First-principles data

Calculations on Mg₂In₂S₃Te₂ (P3̄m1) with MACE-MPA-0+D3(BJ) (machine-learned potential) yield a compression modulus of 34 GPa.

Calculations on Y₄C₅(110) covered by In(110) with r2SCAN+rVV10 yield an ideal work of separation (W_sep) of 1.43 J/m^2, a shortest nearest-neighbour distance across the interface of 2.46 Å and a contact potential of 0.466 eV.

Calculations on PtRhSnO₆ (P4₂nm) with r²SCAN yield an occupation n_5p per Sn atom of 0.8, a centre of gravity of the occupied Sn 5p states with respect to the top of the valence band of -5.43 eV, an occupation n_2p per O atom of 4.9 and a centre of gravity of the occupied O 2p states with respect to the top of the valence band of -4.11 eV.

Calculations on CdZn4O5 (R3m) (+1% biaxial strain in the (0001) plane) with HSE yield a calculated E_gap of 1.8 eV.

With r²SCAN, we obtain for ordered LaMg₀.₅Zn₁.₅Pd₂ (P4̄m2) a spectral position of the reflectivity minimum of 400 nm and a reflectivity at the bottom of the spectral dip of 42 %.

Calculations on VRhB₃ (Cmcm) with r²SCAN yield a V 3d PDOS at EF (states/eV/V atom) of 1.03, a Rh 4d PDOS at EF (states/eV/Rh atom) of 0.30 and a B 2p PDOS at EF (states/eV/B atom) of 0.051.

With r²SCAN, we obtain for Y₂ScGaN (P4/mmm) a R(450 nm) of 49 %, a R(550 nm) of 52 %, a R(633 nm) of 57 % and a R(650 nm) of 55 %.

With r2SCAN+rVV10, we obtain for Au₄SnBi₂Sb (I4/mmm) a shear modulus of 19.0 GPa, a Young modulus of 53.2 GPa, a Poisson coefficient of 0.40, a calculated density of 12.5 g cm⁻³, a bulk modulus (K) of 88.8 GPa and a Ranganathan–Ostoja-Starzewski anisotropy index of 15.